Computed values

LaPt in Fm3̄m | r2SCAN meta-GGA | unit cell volume (Z = 4) 216.3 Å³ | volume per atom 27.04 Å³